First-principles data

Within r²SCAN, K3Sc2V3O12 (C2/c, No. 15) is found to have a unit-cell volume (80 atoms) of 1148 Å³. Zn12SnSi5O24 (P1, No. 1) was studied in r2SCANh, where its unit cell volume (42 atoms) equals 532.1 Å³ and its volume per atom equals 12.67 Å³. Within r²SCAN, Ta4GaGeC2 (P-6m2, No. 187) is found to have a cell volume of 113.3 Å³ and a number of atoms in the cell of 8. Rb2LiYF6 (Fm-3m) was studied in r²SCAN, where its volume of the conventional unit cell (Z = 4) equals 620.0 Å³ and its volume per atom equals 15.50 Å³. Within GGA-PBEsol, B3 beryllium telluride is found to have a unit cell volume (8 atoms) of 176.3 Å³. Within GGA-PBEsol, tantala (Ta2O5) (Pbam, No. 55) is found to have a unit-cell volume of 243.6 Å³ and a number of atoms in the cell of 14. Ag2CdGeTe3Se (Cm) was studied in MS0, where its volume of the unit cell equals 482.1 Å³ and its number of atoms in the cell equals 16. Pd2Se3 (Cmcm) was studied in HSE06+D3, where its unit cell volume equals 455.6 Å³ and its number of formula units Z equals 4. NiIn2O5 (P2_1/c, No. 14) was studied in r2SCAN+U, where its unit cell volume equals 369.6 Å³ and its number of atoms in the cell equals 32. Within PET-OMat-S (machine-learned potential), Cd6Te5Se (Cm, No. 8) is found to have a volume of the conventional unit cell of 845.4 Å³, a number of formula units Z of 2 and a volume per atom of 35.23 Å³. La12PdAuIn4 (P-62m, No. 189) was studied in r²SCAN, where its unit cell volume equals 577.1 Å³ and its number of formula units Z equals 1. antiperovskite Lu3AlC was studied in HSE06, where its unit cell volume (5 atoms) equals 107.1 Å³.